First-principles data

With r2SCAN meta-GGA, we obtain for cerium oxyselenide (Ce2O2Se) [No. 164] an ab-plane effective electron mass of 4.1 mₑ and a me*[001] of 13 mₑ. Calculations on tin niobate (SnNb2O6) [No. 160] with r2SCAN meta-GGA (remark: without LO-TO splitting) yield a highest optical phonon frequency at Γ of 935 1/cm. With r2SCAN+rVV10 with HSE06 band edges, we obtain for hexagonal BeO (11-20) covered by fcc Pd (110), fit 3 (remark: this method failed a lab check: a barrier's change between two metals on one substrate) an electron Schottky barrier of 5.36 eV and a hole Schottky barrier of 4.23 eV. With r2SCAN+rVV10, we obtain for C10H11N3O [No. 9] an elastic constant C11 of 13.7 GPa, an elastic constant C12 of 11.3 GPa, an elastic constant C13 of 10.4 GPa, an elastic constant C22 of 25.7 GPa, an elastic constant C23 of 12.5 GPa and an elastic constant C33 of 32.9 GPa. With r2SCAN meta-GGA, we obtain for potassium nonahydridorhenate (K2ReH9) [No. 189] an average phonon frequency of the K atoms of 107 1/cm, an average phonon frequency of the Re atoms of 118 1/cm and an average phonon frequency of the H atoms of 1158 1/cm. With r2SCAN meta-GGA, we obtain for CaGaTeO6 [No. 163] a local magnetic moment on O of 0.16 μB. Calculations on Nb2Ru6B [No. 225] with SevenNet-0 (machine-learned potential) yield an E_form of -0.24 eV atom⁻¹. Calculations on NpCu2Ge2 [I4/mmm] with r2SCAN meta-GGA yield a net magnetic moment μ of 0.00 μB per atom.